Computed values

BaMg2CoH8 [P-3m1] by r²SCAN => shortest Co–H distance 1.55 Å, shortest Mg–H distance 1.88 Å, shortest Ba–H distance 2.71 Å
ZrAs [Fm-3m] by r²SCAN, from the optical spectrum => Drude plasma frequency 6.13 eV
CsNaTe [P4/nmm], Sb on Te's site, in the growth that favours it most by r²SCAN+rVV10 with HSE06 band edges => defect formation energy at the valence band maximum (q = +2) 0.36 eV, defect formation energy at the valence band maximum (q = +1) 0.19 eV, defect formation energy at the valence band maximum (q = 0) 0.66 eV, defect formation energy at the valence band maximum (q = -1) 2.12 eV
Hf2CrMn [Fm-3m] by HSE => average volume per atom 17.2 Å³/atom
Ba2Nb2O7 [C2/m], valence-band holes by HSE06 + spin-orbit coupling => thermoelectric power (TEP) at 300 K with doping of 1e+18 per cubic centimetre 685 μV K⁻¹, thermoelectric power (TEP) at 300 K with doping of 1e+19 per cubic centimetre 487 μV K⁻¹, thermoelectric power (TEP) at 300 K with doping of 1e+20 per cubic centimetre 291 μV K⁻¹, thermoelectric power (TEP) at 300 K with doping of 1e+21 per cubic centimetre 110 μV K⁻¹
C6H12N2PdS4 [P-1], -2% biaxial strain in the (100) plane by HSE06+D3 => calculated minimum direct band gap 3.533 eV, E_strained − E_unstrained 0.431 meV per atom, average in-plane stress (tensile positive) -0.225 GPa
C18H10F12I2N2 [P-1] by r²SCAN+rVV10 shifted to the HSE06 gap => refractive index in the long-wavelength limit 1.80, high-frequency dielectric constant ε_∞ 3.23, index of refraction at 589 nm 1.88, birefringence Δn at long wavelengths 0.527, 589 nm birefringence 0.666, Abbe value 11
ZnBe2Te3 [P3_1] by r²SCAN+rVV10 => formation enthalpy -0.47 eV/atom
V7Ru [Im-3m] by SCAN => DOS near E_F (about ±0.4 eV) 1.288 states/eV per atom
LiTi2VS4 [P-3m1] by r²SCAN => magnetic moment per atom 0.00 μ_B/atom
Ba2ScInS5 [Cmc2_1] by r²SCAN+rVV10 => shortest In–S distance 2.40 Å, shortest Sc–S distance 2.46 Å, shortest Ba–S distance 3.11 Å
YPdPt4 [F-43m] by r²SCAN => Y 4d PDOS at E_F (states/eV/Y atom) 0.51, Pd 4d PDOS at E_F (states/eV/Pd atom) 0.24, Pt 5d PDOS at E_F (states/eV/Pt atom) 0.49
Y2OSe2 [Pnma] by r²SCAN => electron effective mass along [010] 0.26 m_0, electron effective mass along [001] 0.75 m_0, m_e* along a 1.8 m_0
CaNi4Sn [F-43m] by r²SCAN => perceptual lightness L* 74, a* coordinate in CIELAB color space 0.00, colour coordinate b* 2, colour coordinate C* (CIELAB) 2
Y2CuAl [P4/mmm] by HSE (remark: without LO-TO splitting) => highest optical phonon frequency at Γ 247 cm^-1
Ca2IrPdN [P4/mmm] by r²SCAN => Re(ε) at 633 nm -5.4, Im(ε) at 633 nm 12
Ca6Mg23 [Fm-3m] by r²SCAN => unscreened plasma energy of the conduction electrons 3.00 eV, energy of the lowest-lying plasmon 10.18 eV, negative of the ratio of the real to the imaginary part of the permittivity at 633 nm 1.6, solar energy absorption of an opaque layer 19 %, visible light transmittance of a 10 nm film 31 %, interband ε_2 averaged over 800–2500 nm 60
CaIrSi3 [I4mm] by PBEsol + spin-orbit coupling => Drude plasma frequency in the a direction 4.1 eV, ω_p (E ∥ c) 4.7 eV
MgCdO2 [R-3m] by r²SCAN shifted to the HSE06 gap => refractive index in the long-wavelength limit 1.98, high-frequency dielectric constant ε_∞ 3.92, index of refraction at 589 nm 2.03, birefringence Δn at long wavelengths 0.073, 589 nm birefringence 0.084, Abbe value 22
Na2MgSnSe4 [I-4], at 1.5 GPa by r²SCAN => lowest optical phonon frequency at Γ (imaginary shown as negative) 57.65 cm^-1, ⟨ε_∞⟩ 4.767, isotropically averaged refractive index n(λ → ∞) 2.183, n_e − n_o -0.032
LaAuZn3 [I4mm] by GGA-PBEsol => average volume per atom 19.5 Å³/atom
α-Mg2C3, carbon vacancy, site 4g at 0.21 0.88 0, in the growth that favours it most by r²SCAN with HSE06 band edges => E_form (E_F at midgap) 2.01 eV
InS [Pnnm], +3% uniaxial strain along [100] by GGA-PBEsol (remark: doubtful: it relaxed to a cell whose proportions differ from the given one's by over 8%) => m_h* (harmonic average over directions) 0.363 m_0, E_strained − E_unstrained 0.661 meV per atom, σ (uniaxial, tension positive) 0.407 GPa
TlCeW2O8 [C2/c] by r²SCAN+U => formation enthalpy -2.52 eV/atom